Calculated properties

At the MACE-MPA-0 (machine-learned potential) level, the point defect Hᵢ[0] in tetragonal TiCo₂Pt [#131] (32-atom cell, from the pure elements) shows a formation energy of 0.04 eV.
According to optPBE-vdW, the point defect Cu(Co)[0] in orthorhombic CoNi₃Cu₄ [#35] (32-atom cell, from the pure elements) (remark: doubtful: it includes the strain energy of another functional's geometry) has a formation energy of -0.37 eV.
At the r2SCAN meta-GGA level, a neutral Ga vacancy in GaAl2N3 [P4/nmm] (48-atom cell, from the pure elements) shows a formation energy of 5.05 eV.
According to r2SCAN+D4, the point defect As(Ga)[0] (site 2 of 8) in rhombohedral Ga₈P₅As₃ [#160] (48-atom cell, from the pure elements) (remark: doubtful: it includes the strain energy of another functional's geometry) has a formation energy of 2.67 eV.
At the r2SCAN+U level, the point defect v(P)[0] in hexagonal Fe₂BP₃O₁₂ [#176] (P-rich) shows a formation energy of 11.01 eV.
According to r2SCAN meta-GGA, the point defect v(Au)[0] in hexagonal BaSrAu₄ [#191] (24-atom cell, from the pure elements) has a formation energy of 1.05 eV.
At the DFT (PBEsol) level, the point defect v(Ag)[0] (site 2 of 2) in tetragonal LiAg₃Br₄ [#121] (32-atom cell, from the pure elements) shows a formation energy of 0.78 eV.
At the HSE06 hybrid DFT level, the point defect Sc(Sr)[0] in orthorhombic SrScCuSeTe₂ [#63] (36-atom cell, from the pure elements) (remark: doubtful: it includes the strain energy of another functional's geometry) shows a formation energy of 2.28 eV.